Computed values

With r²SCAN with hybrid band edges, we obtain for an amorphous P₀.₈B₀.₂O₁.₆₇N₀.₄₂ gate dielectric on 4H-SiC (remark: a learned potential made the glass) a valence band offset (barrier for holes) of 1.354 eV.